Simulation summary

Q: What does DFT-HSE06 give for dolomite-type BaTi(BO3)2 (space group R-3)?
A: The cell volume V (hexagonal axes) is 362.7 Å³, the number of formula units Z is 3 and the volume per atom is 12.09 Å³.

Q: What does MACE-MPA-0 (machine-learned potential) give for Hf₄N₂O₅ (space group I4cm, #108)?
A: The volume of the conventional unit cell (88 atoms) is 1035 Å³.

Q: What does DFT-r2SCAN give for Mg6ZnGa2 (space group Immm)?
A: The unit cell volume (18 atoms) is 400.9 Å³.

Q: What does PET-OMat-S (machine-learned potential) give for Eu₂AuGe (space group Fm-3m, #225)?
A: The unit-cell volume is 415.2 Å³ and the number of formula units Z is 4.

Task: estimate the DFT-HSE06 result for Na2Se (space group Fdd2).
Answer: unit cell volume (24 atoms) 607.3 Å³

Task: estimate the r2SCAN+rVV10 result for RhSbAs (space group Pmn2₁, #31).
Answer: cell volume V (6 atoms) 117.9 Å³

Task: estimate the EAM (force field) result for Co2PtPd (space group P4mm).
Answer: unit cell volume (Z = 3) 156.1 Å³

Task: estimate the r2SCAN+D4 result for Hg3P8 (space group P-3m1).
Answer: unit-cell volume (11 atoms) 286.4 Å³

Q: What does PET-OMat-S (machine-learned potential) give for Rh3Ir (space group P63/mmc)?
A: The unit cell volume is 113.7 Å³ and the number of atoms in the cell is 8.

Q: What does PET-MAD-S 1.6 (machine-learned potential) give for Al₄SbAs₃ (space group P-43m, #215)?
A: The cell volume is 196.1 Å³ and the number of formula units Z is 1.

Q: What does DFT-r2SCAN give for Sc₆Sn₂N (space group P-3m1, #164)?
A: The cell volume V (Z = 1) is 180.6 Å³.

Q: What does MACE-MPA-0 (machine-learned potential) give for MgZrN₂ (space group R-3m, #166)?
A: The conventional cell volume (hexagonal axes, 12 atoms) is 140.0 Å³.